First-principles data

[DFT-r2SCAN] Al1 Cu4 Si1 (space group #63): resistivity times mean free path along worst axis = 14.9 ×10⁻¹⁶ Ω m²
[DFT-r2SCAN] Cu1 Ni1 Zn2 (space group #123): resistivity times mean free path along worst axis = 9.35 ×10⁻¹⁶ Ω m²
[DFT-r2SCAN] Ca2Ir4GeSi3 (space group P-4m2): resistivity times mean free path along worst axis = 54.1 ×10⁻¹⁶ Ω m²
[DFT-r2SCAN] Mg2 Pb1 (space group #62): resistivity times mean free path along worst axis = 38.4 ×10⁻¹⁶ Ω m²
[DFT-r2SCAN] Nb1 Sc2 Zn6 (space group #191): resistivity times mean free path along worst axis = 22.2 ×10⁻¹⁶ Ω m²
[DFT-r2SCAN] LaMg3Zn3 (space group P63/m): resistivity times mean free path along worst axis = 21.7 ×10⁻¹⁶ Ω m²
[DFT-r2SCAN] Cu14AlSi (space group Amm2): resistivity times mean free path along worst axis = 11.3 ×10⁻¹⁶ Ω m²
[DFT-r2SCAN] Hf1 Re2 (space group #194): resistivity times mean free path along worst axis = 12.8 ×10⁻¹⁶ Ω m²
[DFT-r2SCAN] Ca5 In6 Mg1 (space group #71): resistivity times mean free path along worst axis = 33.0 ×10⁻¹⁶ Ω m²
[DFT-r2SCAN] Ge7 Ir3 Sc1 (space group #167): resistivity times mean free path along worst axis = 259 ×10⁻¹⁶ Ω m²
[DFT-r2SCAN] Ba1 Ga7 Zn5 (space group #44): resistivity times mean free path along worst axis = 14.3 ×10⁻¹⁶ Ω m²
[r²SCAN+U+rVV10] Br7 Cr1 Tl4 (space group #12): resistivity times mean free path along worst axis = 398 ×10⁻¹⁶ Ω m², spin polarisation of current = 91 %